First-principles data

compound & symmetry & method & result \\
\hline
monoclinic AsLi$_2$O$_4$Y & P2/m & r²SCAN & unit cell volume 90.49 Å³; number of atoms in the cell 8 \\
cubic CoMnNiTl & F$\bar{4}$3m & r²SCAN & unit cell volume (Z = 4) 226.0 Å³; volume per atom 14.12 Å³ \\
monoclinic Ir$_2$Sb$_4$Sr$_3$ & C2/m & r2SCAN+rVV10 & unit cell volume 484.6 Å³; number of formula units Z 2 \\
orthorhombic AgAl$_2$ & Pmmn & r²SCAN & unit cell volume 97.62 Å³; number of atoms in the cell 6; volume per atom 16.27 Å³ \\
tetragonal Al$_2$MgPt$_5$ & I4/mmm & GGA-PBEsol & unit cell volume (16 atoms) 234.5 Å³ \\
V4SiSb2 & I4/mcm & r2SCAN+rVV10 & unit cell volume (Z = 4) 467.0 Å³ \\
orthorhombic Ge$_2$MoSi$_2$Ti & F222 & r²SCAN & unit cell volume (Z = 4) 350.0 Å³; volume per atom 14.58 Å³ \\
hcp La & P6$_3$/mmc & r²SCAN & unit cell volume 75.84 Å³; number of atoms in the cell 2; volume per atom 37.92 Å³ \\
hexagonal Sn$_5$Ti$_3$V$_3$ & P6$_3$/mmc & GGA-PBE & unit cell volume 413.2 Å³; number of atoms in the cell 22 \\
trigonal SeTe$_3$Zr$_2$ & P$\bar{3}$m1 & rVV10 & unit cell volume 362.3 Å³; number of formula units Z 2; volume per atom 30.19 Å³ \\
tetragonal Hg$_4$MgSe$_2$Te$_3$ & I$\bar{4}$m2 & DFT-LDA & unit cell volume 608.4 Å³; number of formula units Z 2; volume per atom 30.42 Å³ \\
monoclinic AgAl$_3$ & P2/c & PET-OMat-S (machine-learned potential) & unit cell volume (8 atoms) 134.5 Å³; volume per atom 16.81 Å³ \\
monoclinic Bi$_2$K$_3$S$_6$Tm & C2/m & r2SCAN+rVV10 & unit cell volume (24 atoms) 625.9 Å³; volume per atom 26.08 Å³ \\
tetragonal Ge$_3$Mo$_2$Si$_5$W$_2$ & P4mm & vdW-DF3-opt1 & unit cell volume 168.8 Å³; number of formula units Z 1 \\
SnGeSe2 & P4/mmm & MACE-MPA-0 (machine-learned potential) & unit cell volume 100.6 Å³; number of formula units Z 1 \\
rhombohedral La$_2$Sb$_2$Te$_3$ & R$\bar{3}$m & rVV10 & unit cell volume (hexagonal axes) 727.9 Å³; number of formula units Z 3 \\
hexagonal AlBC$_2$Na$_2$ & P$\bar{6}$m2 & MACE-MPA-0 (machine-learned potential) & unit cell volume 74.51 Å³; number of formula units Z 1; volume per atom 12.42 Å³ \\
Mn6FeCo & P4/mmm & r²SCAN & unit cell volume 101.9 Å³; number of atoms in the cell 8 \\
trigonal Ga$_2$Hg$_3$I$_3$InTe$_3$ & P31m & rVV10 & unit cell volume 426.5 Å³; number of formula units Z 1; volume per atom 35.55 Å³ \\
trigonal ordered GaSe$_{0.75}$S$_{0.25}$ & P3m1 & MACE-MPA-0+D3(BJ) (machine-learned potential) & unit cell volume (8 atoms) 193.6 Å³ \\
cubic Al$_2$MgSe$_4$ & Fd$\bar{3}$m & HSE & unit cell volume 1241 Å³; number of formula units Z 8 \\
hexagonal AgHfSi & P$\bar{6}$m2 & mBEEF & unit cell volume 49.95 Å³; number of formula units Z 1 \\
trigonal Bi$_2$GaSnTe$_6$ & P$\bar{3}$m1 & r2SCAN+rVV10 & unit cell volume (60 atoms) 2021 Å³ \\
NbPd9Ag2 & P4/mmm & r²SCAN & unit cell volume 185.0 Å³; number of formula units Z 1 \\
W3MoSe8 & P-6m2 & rVV10 & unit cell volume (12 atoms) 256.4 Å³ \\
monoclinic GeO$_8$SnSr$_4$ & C2/m & r²SCAN & unit cell volume (28 atoms) 387.5 Å³; volume per atom 13.84 Å³ \\
L11 PtPd & R-3m & GGA-PBE & unit cell volume (hexagonal axes) 92.42 Å³; number of formula units Z 3 \\
triclinic B$_3$CuLi$_3$O$_7$ & P$\bar{1}$ & r²SCAN & unit cell volume (Z = 2) 271.6 Å³ \\
hexagonal Be$_4$TaZr & P6/mmm & r²SCAN & unit cell volume (Z = 1) 74.94 Å³; volume per atom 12.49 Å³ \\
tetragonal Al$_3$As$_2$N & I$\bar{4}$m2 & PET-OMAD-S (machine-learned potential) & unit cell volume 213.0 Å³; number of atoms in the cell 12; volume per atom 17.75 Å³ \\
LaPd4Se2 & P42/mnm & r²SCAN & unit cell volume (Z = 2) 255.9 Å³ \\
monoclinic O$_4$SiZr & C2 & MACE-MPA-0+D3(BJ) (machine-learned potential) & unit cell volume (Z = 4) 525.5 Å³; volume per atom 21.90 Å³ \\